## InSiS3 (C2/m, No. 12)
r2SCAN + spin-orbit coupling results
conductivity-to-relaxation-time ratio (undoped, most conductive direction, 900 K): 0.00035 ×10¹⁸ per Ω m s
second-largest eigenvalue of the σ/τ tensor at zero doping and 900 K: 8.2e-05 ×10¹⁸ per Ω m s
undoped σ/τ along the least conducting axis at 900 K: 3.3e-05 ×10¹⁸ per Ω m s

## InBiS2 (C2/m, No. 12)
r2SCAN + spin-orbit coupling results
remark: The undoped crystal's own electrons and holes change the coefficient by 10 μV/K or more up to 10²⁰ per cm³ at 300 K, up to 10²⁰ at 600 K and up to 10²⁰ at 900 K, and the second set's often at heavier doping and lower temperature too. Those values hang on the overlap, and on giving electrons and holes the same relaxation time. r2SCAN can close a real gap. HSE06 gives these bands no gap
undoped σ/τ along the least conducting axis at room temperature: 8.7 ×10¹⁸ per Ω m s
undoped σ/τ along the least conducting axis at 600 K: 9.5 ×10¹⁸ per Ω m s
undoped σ/τ along the least conducting axis at 900 K: 11 ×10¹⁸ per Ω m s

## TlKO2 (R-3m, No. 166)
r2SCAN + spin-orbit coupling results
remark: The undoped crystal's own electrons and holes change the coefficient by 10 μV/K or more up to 10¹⁸ per cm³ at 900 K, and the second set's often at heavier doping and lower temperature too. Those values hang on the gap, and on giving electrons and holes the same relaxation time. r2SCAN usually makes a gap too narrow. HSE06 gives these bands a gap of 2.04 eV
intrinsic electrical conductivity divided by the relaxation time at 900 K: 0.0065 ×10¹⁸ per Ω m s

## FeAl3 (P42/mnm)
r2SCAN + spin-orbit coupling results
remark: The undoped crystal's own electrons and holes change the coefficient by 10 μV/K or more up to 10¹⁸ per cm³ at 300 K, up to 10¹⁹ at 600 K and up to 10²⁰ at 900 K, and the second set's often at heavier doping and lower temperature too. Those values hang on the gap, and on giving electrons and holes the same relaxation time. HSE06 gives these bands a gap of 0.65 eV
σ_a/τ (undoped, 300 K): 0.010 ×10¹⁸ per Ω m s
σ_a/τ (undoped, 600 K): 0.43 ×10¹⁸ per Ω m s
σ_a/τ (undoped, 900 K): 1.8 ×10¹⁸ per Ω m s
undoped electrical conductivity over relaxation time along the c axis at room temperature: 0.022 ×10¹⁸ per Ω m s
undoped electrical conductivity over relaxation time along the c axis at 600 K: 0.77 ×10¹⁸ per Ω m s
undoped electrical conductivity over relaxation time along the c axis at 900 K: 2.9 ×10¹⁸ per Ω m s